Compound	Space group	Theory	Mass density [g/cm3]	Cohesion energy [eV atom⁻¹]
NaAuHfTe3	P21/m	DFT-r2SCAN	7.70	3.75